formula	space group	system	method	result
Au₅Sc	P6̄2m	-	r2SCAN	calculated bandgap 0.0 eV
Sr₂SeH₂	I4/mmm	sheared by +2.25% between the [110] and [001] axes	PBE0	calculated bandgap 3.8 eV
Cu on CdTe(001)	-	-	r2SCAN	interfacial energy γ 1.07 J/m2
pentacopper silicide	P6̄2m	-	r2SCAN	intraband plasma frequency Ωp 7.2 eV; RMS Fermi speed 0.86 ×10⁶ m/s; N(EF) for both spins 0.31 per eV per atom; electron-phonon coupling strength 0.33; electron-phonon coupling parameter for transport 0.32; phonon energy at which the cumulative transport electron-phonon coupling reaches half its total 17 meV